Calculated properties

CaSc2Se4 [No. 10] was studied in AMSET without the carriers' screening of phonons (r2SCAN's bands fitted to HSE06's, with spin-orbit coupling), where its fraction of electron scattering due to polar phonons in the pure crystal at room temperature equals 99 %, its n-type power factor anisotropy at room temperature (AMSET, best-axis peak over worst-axis value at the same doping) equals 3.4, its AMSET power factor at room temperature and optimal electron doping along the most favourable axis equals 6.1 μW/(cm K²), its σ (AMSET, n_e = 10¹⁹ cm⁻³, T = 300 K) equals 52 S/cm and its electron drift mobility μ computed using AMSET at a carrier density of 10¹⁹ cm⁻³ and 300 K equals 32 cm² V⁻¹ s⁻¹.

Within r²SCAN, pyrochlore Am2Hf2O7 is found to have a formation energy relative to the convex hull of 0.0 meV atom⁻¹, an atomisation energy per atom of 6.98 eV per atom, a crystallographic density D_x of 10.58 g/cm^3 and a formation energy E_f calculated with spin–orbit coupling (SOC) of -3.612 eV per atom.

Within BLYP, Ta substituting for V (site 2 of 3) in V5Mn6Ga [C2/m] (1 in 10) (remark: doubtful) is found to have a D(E) averaged from about 0.4 eV below to about 0.4 eV above E_F of 0.766 states/eV per atom, a DOS spin polarization near E_F of -21.73 %, a total magnetic moment per cell of 4.784 μ_B and a maximum local spin moment of 1.571 μ_B.

Within r2SCAN+U, CsAg2CeCl6 [R-3] is found to have a calculated direct gap E_g^dir of 2.18 eV.

Within r2SCAN+U, SrCu(SeO4)2 [P-1] is found to have a mean Cu spin magnetic moment including the spin polarization it induces of 1 μ_B.

Within mBEEF, Cs2Ca2AsP [No. 99] is found to have a ΔE_f of -0.96 eV per atom.

Mo3WN2 [No. 25] (+2% uniaxial strain along [001], other dimensions held) was studied in PET-OMat-S (machine-learned potential), where its lowest optical phonon frequency at Γ (imaginary shown as negative) equals 116.6 cm^-1.

Within r²SCAN, La2Pt3SnGe4 [No. 115] is found to have a N(E_F) of 0.29 per eV per atom.

Within HSE, InLaYAl [No. 216] is found to have a lowest optical phonon frequency at Γ (imaginary shown as negative) of 126.8 cm^-1.

a bilayer with WSeTe on top of PtTe2 was studied in r2SCAN+rVV10, where its adhesion energy equals 15.6 meV Å⁻², its vdW gap width equals 3.91 angstrom and its interface dipole barrier equals -0.141 eV.

Within r²SCAN, YAgZn [No. 12] is found to have a reflectivity at 450 nm of 47 %, a reflectivity at 550 nm of 54 %, a reflectivity at 633 nm of 66 % and a reflectivity at 650 nm of 67 %.

Within r2SCAN+rVV10, the (001) KCoGa6 surface [No. 123] is found to have a workfunction of 2.02 eV.

SnSiF6 [No. 166] was studied in r2SCAN+rVV10, where its shear modulus equals 23 GPa and its E equals 62 GPa.

Electrons in C10H14B2CdCl4N2O4 [P-1] was studied in r2SCAN + spin-orbit coupling (remark: The electrons are so heavy that they may hop rather than move in bands, which the calculation assumes), where its Seebeck coefficient (1e+18 cm⁻³ doping, 600 K) equals -708 μV K⁻¹, its Seebeck coefficient (1e+19 cm⁻³ doping, 600 K) equals -510 μV K⁻¹, its Seebeck coefficient (1e+20 cm⁻³ doping, 600 K) equals -312 μV K⁻¹ and its Seebeck coefficient (1e+21 cm⁻³ doping, 600 K) equals -119 μV K⁻¹.

Within HSE06 + spin-orbit coupling, the Al0.75Ga0.25N/Al0.9375Ga0.0625N heterojunction, (0001) orientation, at the in-plane lattice constant of AlN (remark: this method failed a lab check: barrier for holes) is found to have a VBO (Al0.75Ga0.25N − Al0.9375Ga0.0625N) of 0.103 eV.

Within r²SCAN, YCd3 [Fm-3m] is found to have an ω_p of 5.4 eV, a Fermi-surface rms of the electron group velocity of 0.91 ×10⁶ m/s, a spin-summed Fermi-level DOS of 0.30 per eV per atom, an electron–phonon coupling constant λ of 0.33, an electron–phonon transport coupling constant λ_tr of 0.36 and a median phonon energy weighted by α_tr²F(ω)/ω of 7.8 meV.